At the DFT (r2SCAN) level, Hf3Mn2Ga (P4/mmm) shows a shortest Hf–Mn distance of 2.67 angstrom and a shortest Hf–Ga distance of 2.87 angstrom.
According to r2SCAN+rVV10, C13H18N4O3S (P-1) has a shortest H–N distance of 1.02 angstrom, a shortest C–H distance of 1.08 angstrom, a shortest C–O distance of 1.22 angstrom, a shortest C–N distance of 1.33 angstrom, a dNN(C–C) of 1.38 angstrom and a shortest C–S distance of 1.69 angstrom.
At the r2SCAN+rVV10 level, Ba3Pd4Bi2As2 (P-3m1) shows a shortest Pd–As distance of 2.57 angstrom, a shortest Pd–Bi distance of 2.66 angstrom, a shortest Ba–As distance of 3.33 angstrom and a shortest Ba–Pd distance of 3.35 angstrom.
According to r2SCAN+rVV10, CH5S (Cc) has a shortest C–H distance of 1.09 angstrom and a shortest H–S distance of 1.35 angstrom.
At the r2SCAN+U level, NaCo3(HPO4)2(PO4) (C2/c) shows a shortest H–O distance of 1.05 angstrom, a shortest P–O distance of 1.52 angstrom, a shortest Co–O distance of 2.06 angstrom and a shortest Na–O distance of 2.32 angstrom.
According to DFT (r2SCAN), ordered RhSn0.75Si0.25 (Pm) has a shortest Rh–Si distance of 2.41 angstrom and a shortest Rh–Sn distance of 2.57 angstrom.
According to DFT (r2SCAN), Mg2PdAl3 (R-3m) has a shortest Pd–Al distance of 2.60 angstrom and a shortest Mg–Al distance of 3.03 angstrom.
At the r2SCAN+rVV10 level, FrPbSb (C2/m) shows a shortest Pb–Sb distance of 3.02 angstrom and a shortest Fr–Sb distance of 3.95 angstrom.
At the DFT (r2SCAN) level, NaSc2PaO6 (R3) shows a shortest Sc–O distance of 2.06 angstrom, a shortest Pa–O distance of 2.19 angstrom and a shortest Na–O distance of 2.38 angstrom.
At the DFT (r2SCAN) level, Ca2MnAlSe5 (Cmc21) shows a shortest Al–Se distance of 2.34 angstrom, a shortest Mn–Se distance of 2.60 angstrom and a shortest Ca–Se distance of 2.86 angstrom.
At the r2SCAN+rVV10 level, C7H9LiO9S (P-1) shows a shortest H–O distance of 0.97 angstrom, a shortest H–C distance of 1.08 angstrom, a shortest C–O distance of 1.24 angstrom, a dNN(C–C) of 1.38 angstrom, a shortest O–S distance of 1.46 angstrom and a shortest Li–O distance of 1.98 angstrom.
At the r2SCAN+U level, TlPuVCl6 (P-31c) shows a shortest V–Cl distance of 2.51 angstrom, a shortest Pu–Cl distance of 2.74 angstrom and a shortest Tl–Cl distance of 3.21 angstrom.
According to DFT (r2SCAN), Y2PdCu (P4/mmm) has a shortest Y–Cu distance of 3.01 angstrom and a shortest Y–Pd distance of 3.02 angstrom.
At the r2SCAN+rVV10 level, Ce4ZnSe3 (Pm-3m) shows a shortest Ce–Se distance of 3.01 angstrom and a shortest Ce–Zn distance of 3.01 angstrom.
According to DFT (r2SCAN), CsCo2Se2 (I4/mmm) has a shortest Co–Se distance of 2.45 angstrom and a shortest Cs–Se distance of 3.63 angstrom.
At the DFT (r2SCAN) level, Pd4Au3In (I4/mmm) shows a shortest Pd–Au distance of 2.79 angstrom and a shortest Pd–In distance of 2.79 angstrom.
At the r2SCAN+U level, AlV2F9 (P-3m1) shows a shortest Al–F distance of 1.80 angstrom and a shortest V–F distance of 1.93 angstrom.
At the r2SCAN+rVV10 level, CaSnSiS4 (P21/m) shows a shortest Si–S distance of 2.08 angstrom, a shortest Sn–S distance of 2.73 angstrom and a shortest Ca–S distance of 2.76 angstrom.
According to DFT (r2SCAN), Li6RuN4 (P42/nmc) has a shortest Ru–N distance of 1.87 angstrom and a shortest Li–N distance of 1.99 angstrom.
According to DFT (r2SCAN), Ta2VSe4 (C2/m) has a shortest Ta–Se distance of 2.56 angstrom and a shortest V–Se distance of 2.56 angstrom.
At the DFT (r2SCAN) level, Mg4Rh7As6 (Im-3m) shows a shortest Rh–As distance of 2.52 angstrom and a shortest Mg–Rh distance of 2.86 angstrom.
According to r2SCAN+U+rVV10, CuCoF6 (C2/m) has a shortest Co–F distance of 1.84 angstrom and a shortest Cu–F distance of 1.89 angstrom.
According to DFT (r2SCAN), Ca3PdSn5 (P-62m) has a shortest Pd–Sn distance of 2.90 angstrom, a dNN(Sn–Sn) of 3.04 angstrom and a shortest Ca–Pd distance of 3.06 angstrom.
According to DFT (r2SCAN), Pd2AuAl (P4/mmm) has a shortest Pd–Al distance of 2.75 angstrom and a shortest Pd–Au distance of 2.75 angstrom.